Simulation summary

InSbS [#55] by r2SCAN+rVV10 -> unit cell volume (24 atoms) 684.5 Å³
LaSc₆InN₈ [#12] by PBEsol -> unit cell volume 393.9 Å³, number of formula units Z 2, volume per atom 12.31 Å³
CsBe₄As₃ [#123] by r2SCAN -> conventional cell volume 151.3 Å³, number of atoms in the cell 8, volume per atom 18.91 Å³
tantalum disilicide [#139] by PBEsol -> unit cell volume 86.38 Å³, number of formula units Z 2, volume per atom 14.40 Å³
KInS₂ [#15] by PBE+D3 -> volume of the conventional unit cell 1780 Å³, number of atoms in the cell 64
EuTiF6 [Fm-3m] by r2SCAN -> volume of the unit cell (32 atoms) 614.4 Å³, volume per atom 19.20 Å³
Mo₄S₇Se [#8] by GFN1-xTB (tight binding) (remark: doubtful: it relaxed to a cell whose proportions differ from the given one's by over 8%) -> unit cell volume 436.8 Å³, number of formula units Z 2
Y₅AgSe₃S [#8] by r2SCAN -> unit cell volume (20 atoms) 477.4 Å³, volume per atom 23.87 Å³
Tl₂BiSbO₈ [#71] by MS1 -> cell volume V (Z = 2) 337.9 Å³, volume per atom 14.08 Å³
Mg₂NbCu₃ [#123] by r2SCAN -> volume of the unit cell 89.84 Å³, number of atoms in the cell 6
Mn₃As₂ [#12] by r2SCAN+rVV10 -> unit cell volume (Z = 4) 329.0 Å³
krypton [#223] by HSE06+D3 -> unit cell volume (8 atoms) 466.7 Å³
fcc copper by PBEsol -> volume of the unit cell 45.47 Å³, number of atoms in the cell 4, volume per atom 11.37 Å³
ordered In₀.₂₅Al₀.₇₅P [#6] by PBEsol -> cell volume (8 atoms) 172.6 Å³
In₅AlAs₂Sb₄ [#6] by PBE -> unit cell volume (Z = 1) 396.1 Å³
ScZrMnAl₃ [#186] by r2SCAN -> cell volume (12 atoms) 211.3 Å³
Ba2Ag2PBi [P-6m2] by PBEsol -> cell volume V 171.9 Å³, number of atoms in the cell 6
Sr₂₄Hf₅TiO₃₆ [#147] by r2SCAN -> volume of the conventional unit cell 1024 Å³, number of formula units Z 1
LaIrSi-type BaPtAs by PET-OMat-S (machine-learned potential) -> unit cell volume (12 atoms) 318.7 Å³
Be₂Zn₃S₅ [#160] by r2SCAN -> conventional cell volume (hexagonal axes) 525.8 Å³, number of formula units Z 3
ZrNbVWO10 [P2] by r2SCAN+rVV10 -> unit cell volume 189.6 Å³, number of formula units Z 1
Ca₂PtO₄ [#65] by PBEsol -> unit cell volume (Z = 2) 200.1 Å³
Hf₂IrAu₃ [#99] by r2SCAN -> unit cell volume 107.3 Å³, number of formula units Z 1
CuAu-ordered copper indium diselenide by PET-MAD-S 1.6 (machine-learned potential) -> cell volume 98.31 Å³, number of atoms in the cell 4